{"formula": "CuGeC", "sg": "P3", "xc": "r2SCAN", "unit cell volume (72 atoms) [Å³]": 1089}
{"formula": "ordered Ge0.9Sn0.1", "sg": "I-4", "xc": "HSE06", "unit cell volume [Å³]": 479.9, "number of atoms in the cell": 20}
{"formula": "TaMoNb4W6", "sg": "I4/mmm", "xc": "PBEsol", "unit cell volume [Å³]": 391.7, "number of atoms in the cell": 24, "volume per atom [Å³]": 16.32}
{"formula": "YAl5N6", "sg": "C2/m", "xc": "PET-OMat-S (machine-learned potential)", "unit cell volume [Å³]": 230.3, "number of formula units Z": 2}